| compound | space group | system | theory | remark | result |
|---|---|---|---|---|---|
| monoclinic iron(III) arsenate | - | at a temperature of 600 K | r2SCAN+U | - | frequency below which heat is carried (50%) 58 cm-1; frequency below which heat is carried (90%) 203 cm-1 |
| FeMo$_{3}$S$_{4}$ | No. 2 | - | r2SCAN | - | Curie Weiss temperature 933 K |
| AuLa$_{2}$Pt | No. 26 | - | r2SCAN | - | width of hyperbolic range 0.00 eV; mean interband ε2 from 800 to 2500 nm 37 |
| Ba$_{2}$F$_{5}$Ga$_{3}$O$_{16}$Te$_{6}$ | No. 127 | - | HSE06 | - | calculated least direct gap 4.79 eV; calculated band gap with spin-orbit coupling 4.72 eV; calculated least direct gap with spin-orbit coupling 4.73 eV |
| cubic KBr (100)/anti-Ruddlesden–Popper Ca$_{4}$Bi$_{2}$O (001), coincidence cell 2 | - | - | r2SCAN+rVV10 with HSE06 band edges | - | valence offset (film less substrate) -4.70 eV; conduction offset (film less substrate) -0.105 eV |
| Ag2NiAu | P4/mmm | at 1.5 GPa | TPSS | - | mean Fermi velocity 4.605 10⁵ m/s |
| Hf$_{2}$Sc$_{4}$Zr | No. 71 | - | r2SCAN | - | bulk modulus 73 GPa |
| BrCl$_{3}$Cs$_{2}$Sn | No. 107 | - | DSH+SOC | - | calculated band gap 2.63 eV |
| C2H2AgN7O4 | P2_12_12_1 | - | r2SCAN+rVV10 | - | energy above hull 803 meV/atom; cohesive energy 4.09 eV/atom; density 2.80 g/cm³ |
| vacancy-ordered double perovskite Cs2TeBr6 | Fm-3m | - | r2SCAN+rVV10 | - | formation energy -1.25 eV/atom |
| ordered In$_{0.5}$Al$_{0.5}$As$_{0.25}$Sb$_{0.75}$ | No. 25 | - | PET-OMat-S (machine-learned potential) | without LO-TO splitting | highest zone-center phonon 314 cm-1 |
| MgMnN$_{2}$ | No. 62 | - | r2SCAN | - | shear modulus 70 GPa; Young's modulus 183 GPa |
| Ba(Y$_{x}$La$_{1-x}$)$_{2}$PdO$_{5}$ (x = 0.75) | No. 127 | random alloy | r2SCAN | - | mixing energy 9.6 meV/atom; interaction parameter 0.230 eV per shared site; density 6.78 g/cm³; volume above Vegard's law 0.2 % |
| RbLaO2 | R-3m | electrons | r2SCAN+SOC | - | Seebeck coefficient at 600 K (doping 1e+18 per cm³) -639 μV/K; Seebeck coefficient at 600 K (doping 1e+19 per cm³) -441 μV/K; Seebeck coefficient at 600 K (doping 1e+20 per cm³) -248 μV/K; Seebeck coefficient at 600 K (doping 1e+21 per cm³) -91 μV/K |
| C$_{4}$Sc$_{3}$ | No. 63 | spin-orbit: if heavy | r2SCAN with the coupling to phonons | - | Sommerfeld coefficient γ in r2SCAN, with any correction for spin-orbit coupling 5.83 mJ/(mol K²) |
| BaCuSeTe$_{2}$Y | No. 63 | Vac$_\text{Te}$ | r2SCAN+rVV10 with HSE06 band edges | further charges may be stable | unpaired electrons (charge +2) 0.00; unpaired electrons (charge +1) 1; unpaired electrons (charge 0) 0.00 |
| GaAlBP3 | P3m1 | at 16 GPa | r2SCAN | without LO-TO splitting | highest zone-center phonon 780 cm-1 |
| Pt$_{5}$Sn$_{2}$ | No. 123 | - | M06-SX | - | density of states within about 0.2 eV of the Fermi level 0.123 states/eV per atom |
| Mo$_{7}$Nb$_{3}$ | No. 12 | - | r2SCAN | - | electrons per atom (filled shells, Nb 4d) 4.2; band centre from the Fermi level (filled shells, Nb 4d) -2.40 eV; electrons per atom (filled shells, Mo 4d) 5.2; band centre from the Fermi level (filled shells, Mo 4d) -2.46 eV |
| Bi$_{5}$Mg$_{7}$ | No. 12 | - | r2SCAN+rVV10 | - | interband ε2 (3 eV) 25; interband ε2 (5 eV) 7.0 |
| TiSnO4 | I41md | holes | r2SCAN+SOC | - | highest power factor over relaxation time (300 K) 5.5 ×10¹⁰ W/(m K² s); highest power factor over relaxation time (600 K) 14 ×10¹⁰ W/(m K² s); highest power factor over relaxation time (900 K) 25 ×10¹⁰ W/(m K² s) |
| BLiO$_{5}$U | No. 14 | - | r2SCAN+rVV10 | - | bulk modulus 72 GPa |
| Ag$_{5}$MgSr | No. 119 | - | r2SCAN | - | volume 20.7 Å³/atom |
| Ag$_{4}$S$_{4}$Si | No. 5 | - | r2SCAN | - | largest electrons' part of the Pockels coefficient 5.62 pm/V |